First-principles data

PdS<sub>6</sub>Cl<sub>2</sub>(100) surface (space group P2<sub>1</sub>/c) / r2SCAN+rVV10 / surface semilocal ionization energy 6.76 eV / surface χ (semilocal DFT) 4.79 eV
CuAlSiTe<sub>4</sub>(110) surface (space group I-4) / r2SCAN+rVV10 / surface semilocal ionization energy 5.46 eV / surface χ (semilocal DFT) 4.35 eV
PbAl2O4 (space group Ama2), (100) surface, against: CdTe / r2SCAN+rVV10 / surface semilocal ionization energy 6.29 eV / surface χ (semilocal DFT) 2.20 eV
CdGa<sub>2</sub>Se<sub>2</sub>S<sub>2</sub>(111) surface (space group Fmm2) / r2SCAN+rVV10 / surface semilocal ionization energy 6.04 eV / surface χ (semilocal DFT) 4.57 eV
TlScSe2 (space group R-3m), (0001) surface / r2SCAN+rVV10 / surface semilocal ionization energy 3.36 eV / surface χ (semilocal DFT) 2.70 eV
BaCdI4 (space group P4/nbm), (001) surface / r2SCAN+rVV10 / surface semilocal ionization energy 6.39 eV / surface χ (semilocal DFT) 3.30 eV
Nb<sub>2</sub>WO<sub>6</sub>(SeO<sub>3</sub>)<sub>2</sub>(001) surface (space group C2) / r2SCAN+rVV10 / surface semilocal ionization energy 6.76 eV / surface χ (semilocal DFT) 3.14 eV
Si<sub>3</sub>As<sub>2</sub>I<sub>3</sub>(0001) surface (space group P-3) / r2SCAN+rVV10 / surface semilocal ionization energy 5.55 eV / surface χ (semilocal DFT) 3.64 eV
CdBr<sub>2</sub> (cadmium bromide) (space group P-3m1), (0001) facet / r2SCAN+rVV10 / surface semilocal ionization energy 7.55 eV / surface χ (semilocal DFT) 4.10 eV
UB<sub>2</sub>O<sub>6</sub>(001) surface (space group C2/c) / r2SCAN+rVV10 / surface semilocal ionization energy 8.25 eV / surface χ (semilocal DFT) 5.36 eV
Tl<sub>2</sub>Cu<sub>2</sub>SiO<sub>4</sub>(100) surface (space group C2/c) / r2SCAN+rVV10 / surface semilocal ionization energy 4.62 eV / surface χ (semilocal DFT) 2.65 eV